- Na4CeO4 (C2/m): r²SCAN mean Bader charge on sodium atoms 0.85 e, mean Bader charge on cerium atoms 2.24 e, mean Bader charge on oxygen atoms -1.41 e
- SrSn4Te5 (Immm): r2SCAN+rVV10 mean Bader charge on strontium atoms 1.45 e, mean Bader charge on tin atoms 0.71 e, mean Bader charge on tellurium atoms -0.86 e
- Sr2IrO4 (distrontium iridium tetroxide) (I4_1/acd): r²SCAN mean Bader charge on strontium atoms 1.60 e, mean Bader charge on iridium atoms 1.72 e, mean Bader charge on oxygen atoms -1.23 e
- NbNi6Zn5 (P2/m): r²SCAN mean Bader charge on niobium atoms 1.13 e, mean Bader charge on nickel atoms -0.35 e, mean Bader charge on zinc atoms 0.19 e
- Sr2CuAu3Al4 (P-4m2): r²SCAN mean Bader charge on strontium atoms 1.40 e, mean Bader charge on copper atoms -0.95 e, mean Bader charge on gold atoms -2.53 e, mean Bader charge on aluminum atoms 1.43 e
- Sr2Pt3AuZn4 (P-4m2): r²SCAN mean Bader charge on strontium atoms 1.45 e, mean Bader charge on platinum atoms -1.19 e, mean Bader charge on gold atoms -0.70 e, mean Bader charge on zinc atoms 0.34 e
- CeMg5Ru2 (P4_2/ncm): r²SCAN mean Bader charge on cerium atoms 0.81 e, mean Bader charge on magnesium atoms 1.33 e, mean Bader charge on ruthenium atoms -3.73 e
- MgRu2Si2 (I4/mmm): r²SCAN mean Bader charge on magnesium atoms 1.64 e, mean Bader charge on ruthenium atoms -1.32 e, mean Bader charge on silicon atoms 0.49 e
- Y4CoAg (C2/c): r²SCAN mean Bader charge on yttrium atoms 1.16 e, mean Bader charge on cobalt atoms -2.36 e, mean Bader charge on silver atoms -2.29 e
- NaAuGeTe3 (P21/m): r2SCAN+rVV10 mean Bader charge on sodium atoms 0.85 e, mean Bader charge on gold atoms -0.27 e, mean Bader charge on germanium atoms 0.33 e, mean Bader charge on tellurium atoms -0.31 e
- V2Co3Ni3 (Pmmm): r²SCAN mean Bader charge on vanadium atoms 1.12 e, mean Bader charge on cobalt atoms -0.30 e, mean Bader charge on nickel atoms -0.45 e
- spinel cadmium ferrite: r2SCAN+U mean Bader charge on cadmium atoms 1.28 e, mean Bader charge on iron atoms 1.93 e, mean Bader charge on oxygen atoms -1.28 e
- CuTi8N4 (C2/m): r²SCAN mean Bader charge on copper atoms -1.24 e, mean Bader charge on titanium atoms 1.13 e, mean Bader charge on nitrogen atoms -1.95 e
- Ba2PdNbO6 (Fm-3m): r²SCAN mean Bader charge on barium atoms 1.60 e, mean Bader charge on palladium atoms 1.30 e, mean Bader charge on niobium atoms 2.76 e, mean Bader charge on oxygen atoms -1.21 e
- Ir2MoGa (P4/mmm): r²SCAN mean Bader charge on iridium atoms -0.88 e, mean Bader charge on molybdenum atoms 0.97 e, mean Bader charge on gallium atoms 0.78 e
- LaY3Co2 (C2/m): r²SCAN mean Bader charge on lanthanum atoms 0.70 e, mean Bader charge on yttrium atoms 0.79 e, mean Bader charge on cobalt atoms -1.53 e